crystal, space group, theory, result
Na₂Li₂NpO₄, #12, r²SCAN+U, mean Na Bader volume 9.3 Å^3; mean Li Bader volume 3.2 Å^3; mean Np Bader volume 16.5 Å^3; mean O Bader volume 19.3 Å^3
ZrSeS/PdSe₂ heterobilayer, -, HSE06 with r²SCAN's spin-orbit shift, theoretical band gap of the bottom layer 2.25 eV; theoretical band gap of the top layer 1.38 eV